Calculated properties

r²SCAN gives CaZr2F10 (C2/c) an elastic constant (C11) of 88.2 GPa, an elastic constant (C12) of 25.9 GPa, an elastic constant (C13) of 55.1 GPa, an elastic constant (C22) of 61.4 GPa, an elastic constant (C23) of 36.2 GPa and an elastic constant (C33) of 84.5 GPa.

r²SCAN gives Sc3As (Cmcm) an elastic constant (C11) of 140 GPa, an elastic constant (C12) of 43.7 GPa, an elastic constant (C13) of 51.5 GPa, an elastic constant (C22) of 117 GPa, an elastic constant (C23) of 49.5 GPa and an elastic constant (C33) of 145 GPa.

r²SCAN gives PtTiCa (P4/nmm) an elastic constant (C11) of 134 GPa, an elastic constant (C12) of 55.1 GPa, an elastic constant (C13) of 54.4 GPa, an elastic constant (C33) of 91.8 GPa, an elastic constant (C44) of 28.9 GPa and an elastic constant (C66) of 26.1 GPa.

r²SCAN gives RhInCa2O6 (P2_1/c) an elastic constant (C11) of 225 GPa, an elastic constant (C12) of 125 GPa, an elastic constant (C13) of 107 GPa, an elastic constant (C22) of 264 GPa, an elastic constant (C23) of 109 GPa and an elastic constant (C33) of 252 GPa.

r²SCAN predicts that Al2GaFeBa (P4/mmm) has an elastic constant (C11) of 169 GPa, an elastic constant (C12) of 0.7 GPa, an elastic constant (C13) of 4.3 GPa, an elastic constant (C33) of 175 GPa, an elastic constant (C44) of 36.2 GPa and an elastic constant (C66) of 35.6 GPa.

r2SCAN+U gives Rh2CoTeO8 (Cmmm) an elastic constant (C11) of 371 GPa, an elastic constant (C12) of 6.8 GPa, an elastic constant (C13) of 151 GPa, an elastic constant (C22) of 474 GPa, an elastic constant (C23) of 106 GPa and an elastic constant (C33) of 457 GPa.

r²SCAN gives BaAu3Si2 (C2/m) an elastic constant (C44) of 47.8 GPa, an elastic constant (C55) of 44.7 GPa, an elastic constant (C66) of 19.6 GPa, an elastic constant (C15) of 24.9 GPa, an elastic constant (C25) of -16.3 GPa and an elastic constant (C35) of -17.9 GPa.

r2SCAN+rVV10 predicts that C14H11ErN2O11 (P-1) has an elastic constant (C24) of -6.9 GPa, an elastic constant (C25) of 2.4 GPa, an elastic constant (C26) of -3.5 GPa, an elastic constant (C34) of -5.2 GPa, an elastic constant (C35) of -0.8 GPa and an elastic constant (C36) of -3.2 GPa.

r²SCAN gives ScMgZr (I4mm) an elastic constant (C11) of 110 GPa, an elastic constant (C12) of 27.3 GPa, an elastic constant (C13) of 47.0 GPa, an elastic constant (C33) of 76.7 GPa, an elastic constant (C44) of 56.0 GPa and an elastic constant (C66) of 26.5 GPa.

r²SCAN gives Ge7Si9 (Pm) an elastic constant (C11) of 150 GPa, an elastic constant (C12) of 53.8 GPa, an elastic constant (C13) of 53.6 GPa, an elastic constant (C22) of 180 GPa, an elastic constant (C23) of 25.5 GPa and an elastic constant (C33) of 179 GPa.

r²SCAN predicts that Ir5Rh3 (P4/mmm) has an elastic constant (C11) of 649 GPa, an elastic constant (C12) of 151 GPa, an elastic constant (C13) of 230 GPa, an elastic constant (C33) of 552 GPa, an elastic constant (C44) of 242 GPa and an elastic constant (C66) of 168 GPa.

r2SCAN+rVV10 gives LaSiBi (Cmcm) an elastic constant (C44) of 9.6 GPa, an elastic constant (C55) of 52.8 GPa and an elastic constant (C66) of 4.7 GPa.

r2SCAN+rVV10 gives C12H12CuN2O6 (Cc) an elastic constant (C44) of 25.8 GPa, an elastic constant (C55) of 13.0 GPa, an elastic constant (C66) of 12.5 GPa, an elastic constant (C15) of 7.9 GPa, an elastic constant (C25) of 18.0 GPa and an elastic constant (C35) of 11.8 GPa.

r²SCAN predicts that Zr6Bi2Te (Amm2) has an elastic constant (C44) of 41.3 GPa, an elastic constant (C55) of 61.8 GPa and an elastic constant (C66) of 49.1 GPa.

r2SCAN+rVV10 gives SnIn2ZnSb4 (I-42m) an elastic constant (C11) of 69.0 GPa, an elastic constant (C12) of 37.0 GPa, an elastic constant (C13) of 36.8 GPa, an elastic constant (C33) of 70.0 GPa, an elastic constant (C44) of 32.2 GPa and an elastic constant (C66) of 32.1 GPa.

r²SCAN gives CoMn3V4 (Pmmm) an elastic constant (C11) of 178 GPa, an elastic constant (C12) of 42.0 GPa, an elastic constant (C13) of 27.6 GPa, an elastic constant (C22) of 242 GPa, an elastic constant (C23) of 39.3 GPa and an elastic constant (C33) of 227 GPa.

r²SCAN predicts that Y(HSO4)3·H2O (P-1) has an elastic constant (C11) of 75.8 GPa, an elastic constant (C12) of 11.8 GPa, an elastic constant (C13) of 27.7 GPa, an elastic constant (C22) of 41.7 GPa, an elastic constant (C23) of 10.8 GPa and an elastic constant (C33) of 62.1 GPa.

r2SCAN+rVV10 and r2SCAN predicts that Ga2Te3 (Cc) has an elastic constant (C11) of 62.5 GPa, an elastic constant (C12) of 18.6 GPa, an elastic constant (C13) of 13.6 GPa, an elastic constant (C22) of 53.1 GPa, an elastic constant (C23) of 12.1 GPa and an elastic constant (C33) of 76.2 GPa.

r2SCAN+U predicts that Sr6ScCrB6O18 (R-3) has an elastic constant (C15) of 10.5 GPa.

r²SCAN predicts that Sc4CS2 (Cmmm) has an elastic constant (C11) of 138 GPa, an elastic constant (C12) of 54.0 GPa, an elastic constant (C13) of 61.6 GPa, an elastic constant (C22) of 192 GPa, an elastic constant (C23) of 31.8 GPa and an elastic constant (C33) of 203 GPa.

r²SCAN predicts that SnGa2Sc8 (C2/m) has an elastic constant (C44) of 44.1 GPa, an elastic constant (C55) of 23.7 GPa, an elastic constant (C66) of 54.4 GPa, an elastic constant (C15) of -7.7 GPa, an elastic constant (C25) of 10.2 GPa and an elastic constant (C35) of -11.2 GPa.

r²SCAN gives VZr6Te2 (P-62m) an elastic constant (C11) of 176 GPa, an elastic constant (C12) of 86.3 GPa, an elastic constant (C13) of 80.6 GPa, an elastic constant (C33) of 134 GPa and an elastic constant (C44) of 68.1 GPa.

r²SCAN predicts that Zn3LaAs3 (Pnma) has an elastic constant (C11) of 128 GPa, an elastic constant (C12) of 32.5 GPa, an elastic constant (C13) of 40.2 GPa, an elastic constant (C22) of 162 GPa, an elastic constant (C23) of 48.0 GPa and an elastic constant (C33) of 108 GPa.

r2SCAN+rVV10 gives C14H14F2N2NiO10S2 (P-1) an elastic constant (C24) of 0.9 GPa, an elastic constant (C25) of -0.1 GPa, an elastic constant (C26) of -0.5 GPa, an elastic constant (C34) of 2.4 GPa, an elastic constant (C35) of 1.1 GPa and an elastic constant (C36) of -3.1 GPa.